Simulation summary

r2SCAN gives CuNZr2 [R-3m] a volume of the unit cell (hexagonal axes) of 184.2 Å³ and a number of atoms in the cell of 12.

r2SCAN+rVV10 predicts that As3HSi5 [P-3m1] has a unit cell volume (18 atoms) of 382.0 Å³.

PET-MAD-S 1.6 (machine-learned potential) gives chalcopyrite N2SiZn a volume of the conventional unit cell of 163.7 Å³ and a number of atoms in the cell of 16.

HSEsol gives Ag15Ba16HPSb15 [Amm2] a unit cell volume of 2913 Å³, a number of formula units Z of 2 and a volume per atom of 30.34 Å³.

r2SCAN predicts that AsLi6Sb [P-6m2] has a volume of the conventional unit cell of 144.3 Å³ and a number of formula units Z of 1.

PBE gives Tm4Rh7Sn6 [Im-3m] a unit cell volume of 665.0 Å³ and a number of formula units Z of 2.

EAM (force field) gives AgAuCu8 [P2/m] a volume of the unit cell of 132.1 Å³ and a number of atoms in the cell of 10.

r2SCAN gives PbSSeZn [P4/mmm] a unit-cell volume (Z = 1) of 92.38 Å³.

PBEsol predicts that ScPt2Ga [I4/mmm] has a conventional cell volume of 124.1 Å³ and a number of formula units Z of 2.

PBEsol gives ordered LaAl0.5Ga0.5 [C2] a unit cell volume (8 atoms) of 217.7 Å³.

r2SCAN+D3(BJ) predicts that C24H18N6 [P-1] has a volume of the unit cell (Z = 1) of 464.0 Å³.

LDA gives Ga2Ge2Se5 [P-3m1] a unit-cell volume (9 atoms) of 187.2 Å³ and a volume per atom of 20.80 Å³.

r2SCAN predicts that LaHfGe3 [P63/mmc] has a cell volume V of 218.8 Å³ and a number of formula units Z of 2.

PBEsol gives Ni6TiSi3Ge [Amm2] a unit-cell volume (Z = 2) of 261.7 Å³.

PET-OMat-S (machine-learned potential) predicts that Au4MgPd4 [I4/mmm] has a volume of the conventional unit cell (Z = 2) of 297.9 Å³ and a volume per atom of 16.55 Å³.

r2SCAN+U gives Sr2Mn2O5 [Pbam] a volume of the conventional unit cell of 226.8 Å³ and a number of formula units Z of 2.

r2SCAN gives Sn6CuTeSe [P-6] a cell volume V of 237.8 Å³, a number of formula units Z of 1 and a volume per atom of 26.42 Å³.

r2SCAN gives GaInPt2Ta2 [P-4m2] a conventional cell volume of 114.8 Å³ and a number of formula units Z of 1.

r2SCAN gives Cr2Ir3Ti [P63/mmc] a cell volume (Z = 2) of 169.2 Å³.

r2SCAN+rVV10 gives Cd2Cl7Li3 [P-1] a volume of the conventional unit cell (Z = 1) of 253.1 Å³.

r2SCAN+rVV10 gives BiCuO5V [P21/c] a cell volume V of 435.8 Å³ and a number of formula units Z of 4.

MACE-MPA-0 (machine-learned potential) predicts that O2Ti [P6222] has a conventional cell volume of 182.1 Å³, a number of formula units Z of 3 and a volume per atom of 20.23 Å³.

r2SCAN+rVV10 gives Ga2Hg2I7 [P1] a conventional cell volume of 428.0 Å³ and a number of atoms in the cell of 11.

r2SCAN predicts that Pd2Pt3W [Cmmm] has a volume of the conventional unit cell (Z = 2) of 181.2 Å³.

HSE06 gives B19 TiPt [Pmma] a unit cell volume (Z = 2) of 61.17 Å³.

r2SCAN predicts that Hf2Co [I4/mcm] has a cell volume V of 215.0 Å³ and a number of formula units Z of 4.

HSE06 predicts that CuZn2 [P4/nmm] has a conventional cell volume (Z = 2) of 82.75 Å³.

r2SCAN gives BiCaF6Tl [P-31c] a cell volume V of 363.6 Å³ and a number of formula units Z of 2.

PET-OMat-S (machine-learned potential) predicts that Ge5SiN8 [F-43m] has a unit cell volume of 555.4 Å³, a number of formula units Z of 4 and a volume per atom of 9.918 Å³.

r2SCAN+rVV10 predicts that AsHf3Se2 [P-62m] has a unit cell volume of 115.9 Å³ and a number of formula units Z of 1.

PBEsol predicts that cubic Ag2O [Pn-3m] has a unit cell volume (Z = 2) of 104.0 Å³.

HSE06 predicts that CdP2 [P63/mmc] has a unit-cell volume of 134.0 Å³ and a number of atoms in the cell of 6.